First-principles data

| Compound | Space group | Method | Result |
|---|---|---|---|
| orthorhombic TaPd2 | Cmcm, no. 63 | DFT-LDA | unit cell volume (Z = 4) 182.6 Å³; volume per atom 15.21 Å³ |
| orthorhombic Ti3WPd2 | Cmmm, no. 65 | PET-MAD-S 1.6 (machine-learned potential) | cell volume (Z = 2) 187.8 Å³ |
| tetragonal Ti4BBi2 | I4/m, no. 87 | r2SCAN meta-GGA | unit-cell volume 518.6 Å³; number of formula units Z 4 |
| monoclinic Bi3O4Cl | C2/c, no. 15 | AM05 | volume of the unit cell 609.3 Å³; number of formula units Z 4; volume per atom 19.04 Å³ |
| cubic La2CoTiO6 | Fm-3m, no. 225 | PET-OMat-S (machine-learned potential) | conventional cell volume (40 atoms) 484.9 Å³ |
| trigonal Mg3SSe2 | P-3m1, no. 164 | r2SCAN meta-GGA | unit cell volume (Z = 1) 116.4 Å³ |
| tetragonal YPt3P | P4mm, no. 99 | DFT (PBEsol) | volume of the conventional unit cell 85.13 Å³; number of atoms in the cell 5; volume per atom 17.03 Å³ |
| LaAu | Cmcm | DFT (PBEsol) | cell volume V (8 atoms) 212.9 Å³ |
| cubic CaAuSb | F-43m, no. 216 | DFT (PBE) | unit-cell volume 317.4 Å³; number of atoms in the cell 12 |
| orthorhombic KPd5Ge3 | Cmcm, no. 63 | r2SCAN meta-GGA | unit cell volume 669.6 Å³; number of formula units Z 4; volume per atom 18.60 Å³ |
| orthorhombic AlHfVO6 | Pnc2, no. 30 | r2SCAN meta-GGA | cell volume V (36 atoms) 352.8 Å³ |
| monoclinic Cu2InS3 | Cc, no. 9 | r2SCAN meta-GGA | unit cell volume (Z = 4) 475.4 Å³ |
| hexagonal Sc3Si2B4 | P-62m, no. 189 | r²SCAN+rVV10 | unit cell volume (9 atoms) 107.7 Å³ |
| orthorhombic Sr(N3)2 | Fddd, no. 70 | r2SCAN meta-GGA | unit cell volume (Z = 8) 835.0 Å³ |
| tetragonal Rb2NbF4 | I4/mmm, no. 139 | DFT (PBEsol) | unit cell volume (Z = 2) 253.2 Å³ |
| tetragonal CuSn2 | I4/mcm, no. 140 | DFT (PBEsol) | volume of the unit cell 243.7 Å³; number of atoms in the cell 12; volume per atom 20.31 Å³ |
| orthorhombic TaWTi | Amm2, no. 38 | EAM (force field) | unit cell volume 205.4 Å³; number of atoms in the cell 12 |
| tetragonal SrPtSi4O10 | P4/ncc, no. 130 | HSE06 hybrid DFT | cell volume 880.6 Å³; number of formula units Z 4; volume per atom 13.76 Å³ |
| tetragonal Cu2As | P4/nmm, no. 129 | r2SCAN meta-GGA | cell volume 83.64 Å³; number of atoms in the cell 6 |
| YPdSn | P-62m | vdW-DF-cx | cell volume V 192.6 Å³; number of atoms in the cell 9 |
| tetragonal CaB2O4 | I-4, no. 82 | HSE06 hybrid DFT | unit cell volume (14 atoms) 132.0 Å³ |
| β-Ni3Sb | - | r2SCAN meta-GGA | cell volume (Z = 4) 201.8 Å³; volume per atom 12.61 Å³ |
| rhombohedral LaAuO3 | R-3c, no. 167 | vdW-DF | cell volume (hexagonal axes, Z = 6) 452.7 Å³; volume per atom 15.09 Å³ |
| tetragonal MgNi2O4 | I41/a, no. 88 | rSCAN | volume of the conventional unit cell 274.9 Å³; number of atoms in the cell 28; volume per atom 9.818 Å³ |